Calculated properties

Cs₃NaU₂S₆ in C2/m by r²SCAN+rVV10 → magnetisation 0.13 T, spin polarisation at Fermi level 100 %
Ca₃Ce₂NpN₆ in C2/m by DFT (r2SCAN) → magnetisation 0.19 T
Y2MnGa10 in I4/mmm by DFT (r2SCAN) → magnetisation 0.12 T, spin polarisation at Fermi level -39 %
PuBO3 in P21/m by DFT (r2SCAN) → magnetisation 0.96 T
antiperovskite Ni₃CuN by DFT (r2SCAN) → magnetisation 0.23 T, spin polarisation at Fermi level -43 %
KNiU₂S₄ in Cmcm by DFT (r2SCAN) → magnetisation 0.32 T, spin polarisation at Fermi level 99 %
Eu₂RhSbO₇ in Imma by DFT (r2SCAN) → magnetisation 1.00 T, spin polarisation at Fermi level 100 %
Ba₆La₂Co₄O₁₅ in Cc by r²SCAN+U → magnetisation 0.22 T
Pd₄Pt₄Au in I4/mmm by DFT (r2SCAN) → magnetisation 0.24 T, spin polarisation at Fermi level -41 %
NaCaMnBr₆ in P312 by r²SCAN+U+rVV10 → magnetisation 0.18 T, spin polarisation at Fermi level 100 %
KNaPaBr6 in P-31c by r²SCAN+rVV10 → magnetisation 0.036 T
CoHf₄S₈ in C2/m by DFT (r2SCAN) → magnetisation 0.081 T, spin polarisation at Fermi level -3 %
Ba₂SrNbO₆ in P2₁/c by DFT (r2SCAN) → magnetisation 0.071 T, spin polarisation at Fermi level -100 %
CsCuNiF5 in Imma by r²SCAN+U → magnetisation 0.094 T
CoNi in R3̄m by DFT (r2SCAN) → magnetisation 1.39 T, spin polarisation at Fermi level -71 %; vs expt.: CoNi (Fm-3m): saturation moment per atom 1.2 μB (extrapolated to 0 K and infinite field, magnetic induction)
CaMoF₅ in C2/c by r²SCAN+U → magnetisation 0.31 T